Simulation summary

Q: What does PBEsol+DMFT give for HfNTi in P4/nmm, tetragonal?
A: The Sommerfeld constant is 3.876 mJ/(mol K²).

Q: What does PBEsol+DMFT give for STi₂ in P6₃/mmc, hexagonal (in the Hf₂S lattice)?
A: The Sommerfeld constant is 7.620 mJ/(mol K²).

Task: estimate the r2SCAN+U result for A-site-ordered perovskite Cu₃Mn₄O₁₂Th.
Answer: hull distance 6 meV/atom, density of states at the Fermi energy 0.20 per eV per atom, band value of the electronic specific heat coefficient 9.4 mJ/(mol K²), D_calc 6.94 g/cm3 and ΔH_f (incl. SOC) -1.955 eV/atom

Task: estimate the r²SCAN result for half-Heusler CoSnV in F4̄3m, cubic.
Answer: S_vib at 50 K 6.0 J/(mol K), S_vib at 100 K 23.4 J/(mol K), S_vib at 200 K 58.8 J/(mol K), S_vib at 298 K 84.6 J/(mol K), S_vib at 600 K 134.4 J/(mol K) and S_vib at 1000 K 172.2 J/(mol K)